Q: What does r2SCAN with HSE06 band edges give for lithium incorporated on the zinc sublattice in triclinic BaZnP₂O₇ in P-1, #2 (remark: further charges may be stable)?
A: The ZPL (e⁻ capture at q = 0) is 4.80 eV, the Franck–Condon shift for electron capture at charge 0 is 1.41 eV, the average phonon energy for electron capture in charge state 0 is 76 meV, the lower-bound estimate of the Huang–Rhys parameter S for electron trapping in charge state 0 is 18.6, the classical ΔEb for nonradiative electron capture at charge 0 is 2.04 eV and the emission maximum assuming radiative electron capture by a center of charge 0 is 3.39 eV.

Task: estimate the r2SCAN with HSE06 band edges result for carbon incorporated on the oxygen sublattice in monoclinic Ca₂B₆O₁₁ in P2₁/c, #14 (Wyckoff position 4e at (0.11, 0.64, 0.03)) (remark: further charges may be stable).
Answer: ZPL (e⁻ capture at q = 0) 3.96 eV, Franck–Condon shift for electron capture at charge 0 1.20 eV, average phonon energy for electron capture in charge state 0 106 meV, lower-bound estimate of the Huang–Rhys parameter S for electron trapping in charge state 0 11.4, classical ΔEb for nonradiative electron capture at charge 0 1.57 eV and emission maximum assuming radiative electron capture by a center of charge 0 2.75 eV